r²SCAN+rVV10 with HSE06 band edges predicts that a Cd vacancy defect (VCd) in CdMg3Te4 (P-43m, No. 215) (in the growth that favours it most) has a formation energy in the +2 charge state with the Fermi level at the valence band maximum of 1.42 eV, a formation energy in the -1 charge state with the Fermi level at the valence band maximum of 2.89 eV and a formation energy in the -2 charge state with the Fermi level at the valence band maximum of 4.32 eV. r2SCAN gives KCsCAs2 (C2/m, No. 12) (2 + 2 superlattice) (remark: doubtful) a hole effective mass (harmonic mean over directions) of 1.124 mₑ.